Calculated properties

Within r²SCAN, tetragonal Hf<sub>2</sub>MnFe (P4/mmm, #123) is found to have an energy above the hull (EAH) of 126 meV/atom, an atomization energy per atom of 5.20 eV/atom, a density of states at the Fermi level of 1.11 per eV per atom, an unenhanced Sommerfeld coefficient γ of 10.48 mJ/(mol K²), a ρ<sub>calc</sub> of 11.49 g/cm3 and a SOC-corrected formation energy of -0.055 eV/atom.

rhombohedral Hf<sub>2</sub>Pd<sub>3</sub>Au<sub>3</sub> (R32, #155) was studied in r²SCAN, where its energy above the hull (EAH) equals 50 meV/atom, its atomization energy per atom equals 5.07 eV/atom, its density of states at the Fermi level equals 0.41 per eV per atom, its unenhanced Sommerfeld coefficient γ equals 7.68 mJ/(mol K²), its ρ<sub>calc</sub> equals 15.29 g/cm3 and its SOC-corrected formation energy equals -0.670 eV/atom.

CoPt14Cu (Amm2) was studied in r²SCAN, where its energy above the hull (EAH) equals 54 meV/atom, its atomization energy per atom equals 5.54 eV/atom, its density of states at the Fermi level equals 1.30 per eV per atom, its unenhanced Sommerfeld coefficient γ equals 49.0 mJ/(mol K²), its ρ<sub>calc</sub> equals 19.81 g/cm3 and its SOC-corrected formation energy equals -0.025 eV/atom.

Within r²SCAN+rVV10, PtPSe4 (#12) is found to have an energy above the hull (EAH) of 93 meV/atom, an atomization energy per atom of 3.63 eV/atom, a density of states at the Fermi level of 0.43 per eV per atom, an unenhanced Sommerfeld coefficient γ of 6.12 mJ/(mol K²), a ρ<sub>calc</sub> of 7.00 g/cm3 and a SOC-corrected formation energy of -0.213 eV/atom.

tetragonal ScMn<sub>4</sub>P<sub>2</sub> (P4<sub>2</sub>/mnm, #136) was studied in r²SCAN, where its energy above the hull (EAH) equals 40 meV/atom, its atomization energy per atom equals 4.09 eV/atom, its density of states at the Fermi level equals 0.52 per eV per atom, its unenhanced Sommerfeld coefficient γ equals 8.54 mJ/(mol K²) and its ρ<sub>calc</sub> equals 5.73 g/cm3.

orthorhombic Ca<sub>6</sub>IrZn (Amm2, #38) was studied in r²SCAN, where its energy above the hull (EAH) equals 22 meV/atom, its atomization energy per atom equals 2.86 eV/atom, its density of states at the Fermi level equals 0.67 per eV per atom, its unenhanced Sommerfeld coefficient γ equals 12.56 mJ/(mol K²), its ρ<sub>calc</sub> equals 3.26 g/cm3 and its SOC-corrected formation energy equals -0.206 eV/atom.

tetragonal Zr<sub>2</sub>NiPtCu<sub>2</sub>In<sub>2</sub> (P-4m2, #115) was studied in r²SCAN, where its energy above the hull (EAH) equals 22 meV/atom, its atomization energy per atom equals 4.80 eV/atom, its density of states at the Fermi level equals 0.35 per eV per atom, its unenhanced Sommerfeld coefficient γ equals 6.64 mJ/(mol K²), its ρ<sub>calc</sub> equals 9.96 g/cm3 and its SOC-corrected formation energy equals -0.513 eV/atom.

Within r²SCAN+U, monoclinic VO<sub>2</sub>Te (C2/m, #12) is found to have an energy above the hull (EAH) of 334 meV/atom, a density of states at the Fermi level of 0.31 per eV per atom, an unenhanced Sommerfeld coefficient γ of 2.92 mJ/(mol K²), a ρ<sub>calc</sub> of 6.22 g/cm3 and a SOC-corrected formation energy of -1.512 eV/atom.

orthorhombic TiMoB (Cmcm, #63) was studied in r²SCAN, where its energy above the hull (EAH) equals 3 meV/atom, its atomization energy per atom equals 6.13 eV/atom, its density of states at the Fermi level equals 0.47 per eV per atom, its unenhanced Sommerfeld coefficient γ equals 3.36 mJ/(mol K²) and its ρ<sub>calc</sub> equals 7.04 g/cm3.

Within r²SCAN, SrY(BO3)2 (R-3) is found to have an energy above the hull (EAH) of 117 meV/atom, an atomization energy per atom of 6.47 eV/atom, a density of states at the Fermi level of 0.56 per eV per atom, an unenhanced Sommerfeld coefficient γ of 13.1 mJ/(mol K²) and a ρ<sub>calc</sub> of 3.67 g/cm3.

BaLa2Rh (R-3m) was studied in r²SCAN, where its energy above the hull (EAH) equals 43 meV/atom, its atomization energy per atom equals 4.25 eV/atom, its density of states at the Fermi level equals 0.81 per eV per atom, its unenhanced Sommerfeld coefficient γ equals 7.60 mJ/(mol K²) and its ρ<sub>calc</sub> equals 5.30 g/cm3.

Within r²SCAN, tetragonal Sr<sub>2</sub>RhPd<sub>3</sub>Sb<sub>4</sub> (P-4m2, #115) is found to have an energy above the hull (EAH) of 26 meV/atom, an atomization energy per atom of 3.95 eV/atom, a density of states at the Fermi level of 0.51 per eV per atom, an unenhanced Sommerfeld coefficient γ of 11.9 mJ/(mol K²), a ρ<sub>calc</sub> of 7.75 g/cm3 and a SOC-corrected formation energy of -0.795 eV/atom.

CuMn2CrO6 (P1) was studied in r²SCAN+U, where its energy above the hull (EAH) equals 38 meV/atom, its density of states at the Fermi level equals 0.08 per eV per atom, its unenhanced Sommerfeld coefficient γ equals 2.0 mJ/(mol K²) and its ρ<sub>calc</sub> equals 5.41 g/cm3.

monoclinic FeAu<sub>2</sub> (C2/m, #12) was studied in r²SCAN, where its energy above the hull (EAH) equals 50 meV/atom, its atomization energy per atom equals 3.79 eV/atom, its density of states at the Fermi level equals 0.47 per eV per atom, its unenhanced Sommerfeld coefficient γ equals 3.30 mJ/(mol K²), its ρ<sub>calc</sub> equals 15.63 g/cm3 and its SOC-corrected formation energy equals 0.039 eV/atom.

cubic La<sub>3</sub>ZnN (Pm-3m, #221) was studied in r²SCAN+rVV10, where its energy above the hull (EAH) equals 55 meV/atom, its atomization energy per atom equals 4.60 eV/atom, its density of states at the Fermi level equals 0.78 per eV per atom, its unenhanced Sommerfeld coefficient γ equals 9.15 mJ/(mol K²) and its ρ<sub>calc</sub> equals 6.37 g/cm3.

Within r²SCAN, tetragonal TaPd<sub>5</sub>Al<sub>4</sub> (P4/mmm, #123) is found to have an energy above the hull (EAH) of 61 meV/atom, an atomization energy per atom of 5.04 eV/atom, a density of states at the Fermi level of 0.41 per eV per atom, an unenhanced Sommerfeld coefficient γ of 9.7 mJ/(mol K²), a ρ<sub>calc</sub> of 9.37 g/cm3 and a SOC-corrected formation energy of -0.752 eV/atom.

Within r²SCAN, tetragonal HfRh<sub>5</sub>Zn<sub>2</sub> (I4/mmm, #139) is found to have an energy above the hull (EAH) of 18 meV/atom, an atomization energy per atom of 5.15 eV/atom, a density of states at the Fermi level of 0.45 per eV per atom, an unenhanced Sommerfeld coefficient γ of 8.56 mJ/(mol K²), a ρ<sub>calc</sub> of 12.04 g/cm3 and a SOC-corrected formation energy of -0.589 eV/atom.

orthorhombic TiVW<sub>2</sub> (Immm, #71) was studied in r²SCAN, where its energy above the hull (EAH) equals 41 meV/atom, its atomization energy per atom equals 6.35 eV/atom, its density of states at the Fermi level equals 0.97 per eV per atom, its unenhanced Sommerfeld coefficient γ equals 9.12 mJ/(mol K²), its ρ<sub>calc</sub> equals 12.59 g/cm3 and its SOC-corrected formation energy equals -0.021 eV/atom.

Within r²SCAN, TmIr (Pm-3m) is found to have an energy above the hull (EAH) of 0.0 meV/atom, a density of states at the Fermi level of 0.34 per eV per atom, an unenhanced Sommerfeld coefficient γ of 1.58 mJ/(mol K²), a ρ<sub>calc</sub> of 15.91 g/cm3, a total magnetic moment without the 4f contribution of 0.05 μB per formula unit and a SOC-corrected formation energy of -1.059 eV/atom.

Within r²SCAN, monoclinic Ag<sub>2</sub>Cu<sub>2</sub>F<sub>5</sub> (Cm, #8) is found to have an energy above the hull (EAH) of 129 meV/atom, an atomization energy per atom of 3.37 eV/atom, a density of states at the Fermi level of 0.32 per eV per atom, an unenhanced Sommerfeld coefficient γ of 6.84 mJ/(mol K²) and a ρ<sub>calc</sub> of 6.17 g/cm3.

When Nb3Se4 (P63/m) is measured, the Sommerfeld coefficient is 21.42 mJ/(mol K²). Within r²SCAN, monoclinic Nb<sub>3</sub>Se<sub>4</sub> (C2/m, #12) is found to have an energy above the hull (EAH) of 56 meV/atom, an atomization energy per atom of 5.17 eV/atom, a density of states at the Fermi level of 0.24 per eV per atom, an unenhanced Sommerfeld coefficient γ of 3.92 mJ/(mol K²) and a ρ<sub>calc</sub> of 6.89 g/cm3.

Within r²SCAN, orthorhombic BaIrOsO<sub>6</sub> (Imma, #74) is found to have an energy above the hull (EAH) of 69 meV/atom, an atomization energy per atom of 5.34 eV/atom, a density of states at the Fermi level of 0.29 per eV per atom, an unenhanced Sommerfeld coefficient γ of 6.12 mJ/(mol K²), a ρ<sub>calc</sub> of 8.20 g/cm3 and a SOC-corrected formation energy of -1.540 eV/atom.

Within r²SCAN+rVV10, tetragonal AuSn<sub>3</sub>Se<sub>4</sub> (I4/mmm, #139) is found to have an energy above the hull (EAH) of 117 meV/atom, an atomization energy per atom of 3.42 eV/atom, a density of states at the Fermi level of 0.31 per eV per atom, an unenhanced Sommerfeld coefficient γ of 5.92 mJ/(mol K²), a ρ<sub>calc</sub> of 7.35 g/cm3 and a SOC-corrected formation energy of -0.273 eV/atom.

Within r²SCAN+rVV10, orthorhombic Ta<sub>3</sub>WSe<sub>2</sub>S<sub>6</sub> (Imm2, #44) is found to have an energy above the hull (EAH) of 19 meV/atom, an atomization energy per atom of 5.83 eV/atom, a density of states at the Fermi level of 0.25 per eV per atom, an unenhanced Sommerfeld coefficient γ of 7.1 mJ/(mol K²), a ρ<sub>calc</sub> of 7.54 g/cm3 and a SOC-corrected formation energy of -1.046 eV/atom.